Computed values

## In0.875Al0.125As0.1875Sb0.8125–Al0.25In0.75Sb heterointerface, coherently strained to (110)-oriented In0.9375Ga0.0625Sb
HSE06 + spin-orbit coupling results
remark: a layer has next to no gap
electron barrier from In0.875Al0.125As0.1875Sb0.8125 into Al0.25In0.75Sb: 0.404 eV
hole barrier from In0.875Al0.125As0.1875Sb0.8125 into Al0.25In0.75Sb: -0.005 eV
theoretical E_g(In0.875Al0.125As0.1875Sb0.8125): -0.008 eV
theoretical E_g(Al0.25In0.75Sb): 0.391 eV

## Sn0.125Ge0.875–Sn0.0625Si0.9375 heterointerface, coherently strained to (001)-oriented Si0.5Ge0.5
HSE06 + spin-orbit coupling results
electron barrier from Sn0.125Ge0.875 into Sn0.0625Si0.9375: -0.408 eV
hole barrier from Sn0.125Ge0.875 into Sn0.0625Si0.9375: 0.973 eV
theoretical E_g(Sn0.0625Si0.9375): 0.859 eV

## Al0.5625Ga0.4375N/Al0.75Ga0.25N on AlN(0001)
HSE06 + spin-orbit coupling results
electron barrier from Al0.5625Ga0.4375N into Al0.75Ga0.25N: 0.275 eV
theoretical E_g(Al0.5625Ga0.4375N): 4.539 eV
theoretical E_g(Al0.75Ga0.25N): 5.042 eV

## Al0.5Ga0.5As/GaAs on GaAs(110)
HSE06 + spin-orbit coupling results
electron barrier from Al0.5Ga0.5As into GaAs: -0.353 eV
hole barrier from Al0.5Ga0.5As into GaAs: -0.285 eV
theoretical E_g(Al0.5Ga0.5As): 1.94 eV
theoretical E_g(GaAs): 1.30 eV
observed: the interface of GaAs with Ga0.5Al0.5As: valence band offset 210 meV (in size, deduced from two-dimensional hole gas at modulation-doped heterojunction)

## CdTe–Zn0.125Cd0.875Se0.375Te0.625 heterointerface, coherently strained to (001)-oriented CdTe
HSE06 + spin-orbit coupling results
electron barrier from CdTe into Zn0.125Cd0.875Se0.375Te0.625: -0.275 eV
hole barrier from CdTe into Zn0.125Cd0.875Se0.375Te0.625: 0.0691 eV
theoretical E_g(CdTe): 1.27 eV
theoretical E_g(Zn0.125Cd0.875Se0.375Te0.625): 1.06 eV

## Al0.5625Ga0.4375As0.25Sb0.75–In0.0625Al0.9375As0.375Sb0.625 heterointerface, coherently strained to (001)-oriented GaSb
HSE06 + spin-orbit coupling results
electron barrier from Al0.5625Ga0.4375As0.25Sb0.75 into In0.0625Al0.9375As0.375Sb0.625: -0.049 eV
hole barrier from Al0.5625Ga0.4375As0.25Sb0.75 into In0.0625Al0.9375As0.375Sb0.625: 0.252 eV
theoretical E_g(Al0.5625Ga0.4375As0.25Sb0.75): 1.169 eV
theoretical E_g(In0.0625Al0.9375As0.375Sb0.625): 1.371 eV

## Ge0.1875Si0.8125–Si heterointerface, coherently strained to (001)-oriented Si0.90625Sn0.09375
HSE06 + spin-orbit coupling results
electron barrier from Ge0.1875Si0.8125 into Si: -0.145 eV
hole barrier from Ge0.1875Si0.8125 into Si: 0.0880 eV
theoretical E_g(Ge0.1875Si0.8125): 0.868 eV
theoretical E_g(Si): 0.811 eV

## Si0.25Ge0.75/Si on Si0.25Ge0.75(001)
HSE06 + spin-orbit coupling results
electron barrier from Si0.25Ge0.75 into Si: -0.693 eV
hole barrier from Si0.25Ge0.75 into Si: 0.395 eV
theoretical E_g(Si0.25Ge0.75): 0.925 eV
theoretical E_g(Si): 0.627 eV

## GaSb0.9375P0.0625–In0.75Al0.25P0.3125Sb0.6875 heterointerface, coherently strained to (001)-oriented GaSb
HSE06 + spin-orbit coupling results
electron barrier from GaSb0.9375P0.0625 into In0.75Al0.25P0.3125Sb0.6875: -0.033 eV
hole barrier from GaSb0.9375P0.0625 into In0.75Al0.25P0.3125Sb0.6875: 0.189 eV
theoretical E_g(GaSb0.9375P0.0625): 0.529 eV
theoretical E_g(In0.75Al0.25P0.3125Sb0.6875): 0.686 eV

## CdSe–In0.1875Ga0.8125As0.25Sb0.75 heterointerface, coherently strained to (110)-oriented CdSe
HSE06 + spin-orbit coupling results
remark: this method failed a lab check: barrier for electrons
electron barrier from CdSe into In0.1875Ga0.8125As0.25Sb0.75: 0.272 eV

## Ga0.125Al0.875As–GaAs heterointerface, coherently strained to (110)-oriented GaAs
HSE06 + spin-orbit coupling results
electron barrier from Ga0.125Al0.875As into GaAs: -0.152 eV
hole barrier from Ga0.125Al0.875As into GaAs: -0.504 eV
theoretical E_g(Ga0.125Al0.875As): 1.961 eV
theoretical E_g(GaAs): 1.304 eV

## CdTe–Hg0.6875Zn0.0625Cd0.25Te heterointerface, coherently strained to (001)-oriented CdTe
HSE06 + spin-orbit coupling results
electron barrier from CdTe into Hg0.6875Zn0.0625Cd0.25Te: -0.797 eV
hole barrier from CdTe into Hg0.6875Zn0.0625Cd0.25Te: -0.341 eV
theoretical E_g(CdTe): 1.27 eV
theoretical E_g(Hg0.6875Zn0.0625Cd0.25Te): 0.129 eV

## Ge–Hg0.0625Zn0.5Cd0.4375S heterointerface, coherently strained to (110)-oriented Ge
HSE06 + spin-orbit coupling results
remark: this method failed a lab check: barrier for electrons
electron barrier from Ge into Hg0.0625Zn0.5Cd0.4375S: -0.251 eV

## LaGa0.25Sc0.75O3/Ba0.5Sr0.5HfO3 on Ba0.5Sr0.5HfO3(001)
a dielectric-dependent hybrid + spin-orbit coupling results
remark: this method failed a lab check: barrier for electrons
electron barrier from LaGa0.25Sc0.75O3 into Ba0.5Sr0.5HfO3: -0.688 eV

## Cd0.8125Zn0.1875S–MgSe0.75S0.25 heterointerface, coherently strained to (001)-oriented GaAs
HSE06 + spin-orbit coupling results
electron barrier from Cd0.8125Zn0.1875S into MgSe0.75S0.25: 1.179 eV
theoretical E_g(Cd0.8125Zn0.1875S): 2.228 eV
theoretical E_g(MgSe0.75S0.25): 3.572 eV

## Zn0.625Mg0.375S0.6875Te0.3125/Zn0.6875Mg0.3125Se on Zn0.6875Mg0.3125Se(001)
HSE06 + spin-orbit coupling results
electron barrier from Zn0.625Mg0.375S0.6875Te0.3125 into Zn0.6875Mg0.3125Se: -0.047 eV
hole barrier from Zn0.625Mg0.375S0.6875Te0.3125 into Zn0.6875Mg0.3125Se: 0.338 eV
theoretical E_g(Zn0.625Mg0.375S0.6875Te0.3125): 2.299 eV
theoretical E_g(Zn0.6875Mg0.3125Se): 2.590 eV